With r²SCAN with spin–orbit coupling, we obtain for CdZnO2 in Pna21 (remark: The undoped crystal's own electrons and holes change the coefficient by 10 μV/K or more up to 10¹⁹ per cm³ at 600 K and up to 10²⁰ at 900 K, and the second set's often at heavier doping and lower temperature too. Those values, of which some even have their sign reversed, hang on the gap, and on giving electrons and holes the same relaxation time. r2SCAN usually makes a gap too narrow. HSE06 gives these bands a gap of 1.59 eV) a undoped conductivity over relaxation time (a, 300 K) of 0.00025 ×10¹⁸ per Ω m s, a undoped conductivity over relaxation time (a, 600 K) of 0.068 ×10¹⁸ per Ω m s, a undoped conductivity over relaxation time (a, 900 K) of 0.53 ×10¹⁸ per Ω m s, a undoped conductivity over relaxation time (b, 300 K) of 0.00026 ×10¹⁸ per Ω m s, a undoped conductivity over relaxation time (b, 600 K) of 0.069 ×10¹⁸ per Ω m s and a undoped conductivity over relaxation time (b, 900 K) of 0.54 ×10¹⁸ per Ω m s.
Calculations on electrons in Ca2Bi in I4/mmm with HSE06 with spin–orbit coupling yield a highest power factor over relaxation time (with a coefficient of at least 100 microvolt per K, 900 K) of 24 ×10¹⁰ W/(m K² s).
With r2SCAN, we obtain for GaGe<sub>4</sub>Ni<sub>2</sub>Y<sub>4</sub> in C2/m a permittivity at 633 nm (ε1) of 4.1 and a permittivity at 633 nm (ε2) of 20.
Calculations on CdHgZnSe3 in Cm with Hartree-Fock yield a volume of 29.3 Å³ per atom.
With r²SCAN with spin–orbit coupling, we obtain for p-type transport in In<sub>6</sub>MoO<sub>12</sub> in R-3 (remark: The holes are so heavy that they may hop rather than move in bands, which the calculation assumes) a highest power factor over relaxation time (300 K) of 10 ×10¹⁰ W/(m K² s), a highest power factor over relaxation time (600 K) of 15 ×10¹⁰ W/(m K² s) and a highest power factor over relaxation time (900 K) of 17 ×10¹⁰ W/(m K² s).
With LDA, we obtain for P<sub>2</sub>Pd<sub>2</sub>Y in I4/mmm a calculated band gap of 0.00 eV.
With r²SCAN+rVV10 with HSE06 band edges, we obtain for Li on Mg's site in MgZnSe2 in Pna21 (in the growth that favours it most) (remark: further charges may be stable) a formation energy with Fermi level at valence band top (charge +1) of 1.19 eV, a formation energy with Fermi level at valence band top (charge 0) of 0.95 eV and a formation energy with Fermi level at valence band top (charge -1) of 1.56 eV.
With r²SCAN with spin–orbit coupling, we obtain for p-type transport in Bi<sub>4</sub>Se<sub>7</sub>Si in P-3m1 (remark: The undoped crystal's own electrons and holes change the coefficient by 10 μV/K or more up to 10¹⁹ per cm³ at 300 K, up to 10²⁰ at 600 K and up to 10²¹ at 900 K, and the second set's often at heavier doping and lower temperature too. Those values, of which some even have their sign reversed, hang on the gap, and on giving electrons and holes the same relaxation time. r2SCAN usually makes a gap too narrow. HSE06 gives these bands a gap of 0.22 eV) a Seebeck coefficient at 300 K (doping 1e+19 per cm³) of 346 μV/K and a Seebeck coefficient at 300 K (doping 1e+20 per cm³) of 214 μV/K.
With r2SCAN, we obtain for AgTiVO5 in C2/c (remark: has imaginary modes) a most imaginary phonon frequency of -206 cm-1 and a highest phonon frequency of 940 cm-1.
With r²SCAN+U, we obtain for Cu<sub>2</sub>F<sub>7</sub>K<sub>2</sub>Rb in I4/mmm a net moment of 0.00 μB per atom.
With r²SCAN with spin–orbit coupling, we obtain for electrons in the conduction band of LiNaS in P4/nmm a Seebeck coefficient at 300 K (doping 1e+18 per cm³) of -355 μV/K, a Seebeck coefficient at 300 K (doping 1e+19 per cm³) of -170 μV/K and a Seebeck coefficient at 300 K (doping 1e+20 per cm³) of -49 μV/K.
Calculations on AlHI in P-1 with r²SCAN+rVV10 yield an energy above hull of 71 meV/atom, a cohesive energy of 2.80 eV/atom, a density of 3.46 g/cm³ and a formation energy with spin-orbit coupling of -0.283 eV/atom.
Calculations on Cr<sub>9</sub>Ru<sub>4</sub> in R-3m with r2SCAN yield a resistivity times mean free path along worst axis of 25.0 ×10⁻¹⁶ Ω m².
With PBEsol+U, we obtain for MgMnO<sub>12</sub>P<sub>3</sub>Ti in Cc an elastic constant (C46) of -1.6 GPa.
With r2SCAN, we obtain for MgHfPdIn in F-43m a permittivity at 633 nm (ε1) of -1.4 and a permittivity at 633 nm (ε2) of 11.
With r2SCAN, we obtain for InIrO<sub>6</sub>Pd in P-31c a bulk over shear modulus of 2.58, a longitudinal sound speed of 5.72 km/s, a transverse sound speed of 2.89 km/s, a mean sound speed of 3.24 km/s, a Debye temperature of 427 K and a minimum lattice thermal conductivity of 1.3 W/(m K).
With r²SCAN+rVV10, we obtain for a zinc-blende BeTe(110)/tetragonal GeO<sub>2</sub>(110) junction a work of separation of 0.570 J/m², a shortest distance across of 1.56 Å and an interface dipole of -0.407 eV.
With r2SCAN, we obtain for CrPtZr<sub>2</sub> in P4/mmm a mean interband ε2 from 800 to 2500 nm of 35.
Calculations on Ag<sub>2</sub>CuF<sub>6</sub>Hg in P2<sub>1</sub>/c with r²SCAN+U yield an energy above hull of 27 meV/atom, a density of 7.03 g/cm³ and a formation energy with spin-orbit coupling of -1.499 eV/atom.
Calculations on Ge<sub>2</sub>NTi<sub>2</sub>Y<sub>2</sub> in I4/mmm with r2SCAN yield a mean interband ε2 from 800 to 2500 nm of 20.
Calculations on MgIn4S7 in P-3m1 with r²SCAN+rVV10 yield an energy of formation of -0.89 eV per atom.
With HSE06, we obtain for In<sub>4</sub>Lu in P2<sub>1</sub>/m a calculated band gap of 0.00 eV.
With r²SCAN+rVV10, we obtain for amorphous In62Al38 oxide (remark: a learned potential made the glass) a density of 5.60 g/cm³.
With r²SCAN+rVV10, we obtain for BaCuSe<sub>3</sub>Y in Cmcm an electron mass (along a) of 0.34 m_e, an electron mass (along b) of 0.83 m_e and an electron mass (along c) of 0.91 m_e.
Calculations on Pt<sub>4</sub>Sc<sub>2</sub>Si<sub>3</sub> in Cmce with r2SCAN yield an absorption of a small sphere in water (400 to 700 nm) of 15 μm²/μm³ and an absorption of a small sphere in water (700 to 1350 nm) of 5.3 μm²/μm³.
Calculations on KBiO3 in Cmcm with HSE06 yield an energy of formation of -1.05 eV per atom.
With PBEsol, we obtain for BGaV<sub>2</sub> in P6<sub>3</sub>/mmc a volume of 12.2 Å³ per atom.
With HSE06+D3, we obtain for Cu2CdGeTe3S in Cm a calculated least direct gap of 0.99 eV, a calculated band gap with spin-orbit coupling of 0.78 eV, a density of 6.01 g/cm³ and an energy above competing phases of 19 meV/atom.
Calculations on a hexagonal TiSe(10-10)/TiO<sub>2</sub>(101) (I4<sub>1</sub>/amd) junction with r²SCAN+rVV10 (remark: this method failed a lab check: work of separation) yield a work of separation of 0.87 J/m².
Calculations on AlB<sub>4</sub>Sc in Pbam with r2SCAN yield an absorption of a small sphere in water (400 to 700 nm) of 16 μm²/μm³ and an absorption of a small sphere in water (700 to 1350 nm) of 5.8 μm²/μm³.
Calculations on AsBaPd<sub>3</sub> in P4/nmm with r2SCAN yield an electrons per atom (filled shells, As 4p) of 3.9 and a band centre from the Fermi level (filled shells, As 4p) of -3.62 eV.
With Boltzmann equation in the hybrid HSE06, with Al's mass set to 58.9, we obtain for AlO<sub>4</sub>RhZn in Imma (temperature: 300, mass of: Al, mass: 58.9) a mean lattice thermal conductivity at 300 K by the Boltzmann equation in HSE06, with one element's mass changed of 40.29 W/(m K), a lattice thermal conductivity in its best direction at 300 K by the Boltzmann equation in HSE06, with one element's mass changed of 43.33 W/(m K), a lattice thermal conductivity in its worst direction at 300 K by the Boltzmann equation in HSE06, with one element's mass changed of 36.13 W/(m K), a ratio of the best direction's lattice thermal conductivity to the worst's at 300 K by the Boltzmann equation in HSE06, with one element's mass changed of 1.20, a mean lattice thermal conductivity with one isotope of each element at 300 K by the Boltzmann equation in HSE06, with one element's mass changed of 41.22 W/(m K) and a mean width of the phonons, as a share of their frequency, at 300 K by the Boltzmann equation in HSE06, with one element's mass changed of 0.72 %.